r2SCAN meta-GGA predicts that rhombohedral SrLa3Pd8 (space group R3m) has a Sr-site Vzz of -0.15 ×10²¹ V/m², a quadrupole asymmetry parameter for strontium of 0.00, a size of the Sr NMR quadrupolar coupling CQ of 1.09 MHz and a highest zero-field quadrupole resonance frequency of the Sr nuclei of 0.181 MHz.
r2SCAN+rVV10 gives tetragonal KNa2Mg2H7 (space group I4/mmm) a K-site Vzz of 0.23 ×10²¹ V/m², a quadrupole asymmetry parameter for potassium of 0.00, a size of the K NMR quadrupolar coupling CQ of 0.341 MHz, a highest zero-field quadrupole resonance frequency of the K nuclei of 0.170 MHz, a Na-site Vzz of -0.78 ×10²¹ V/m² and a quadrupole asymmetry parameter for sodium of 0.00.
r2SCAN+U predicts that orthorhombic SrCaCuO3 (space group Imm2) has a Sr-site Vzz of -0.64 ×10²¹ V/m², a quadrupole asymmetry parameter for strontium of 0.38, a size of the Sr NMR quadrupolar coupling CQ of 4.71 MHz, a highest zero-field quadrupole resonance frequency of the Sr nuclei of 0.775 MHz, a Ca-site Vzz of 1.13 ×10²¹ V/m² and a quadrupole asymmetry parameter for calcium of 0.34.
r2SCAN meta-GGA gives SrRhAs (space group I41md) a Sr-site Vzz of -1.63 ×10²¹ V/m², a quadrupole asymmetry parameter for strontium of 0.08, a size of the Sr NMR quadrupolar coupling CQ of 12.0 MHz, a highest zero-field quadrupole resonance frequency of the Sr nuclei of 2.00 MHz, a Rh-site Vzz of -5.15 ×10²¹ V/m² and a quadrupole asymmetry parameter for rhodium of 0.11.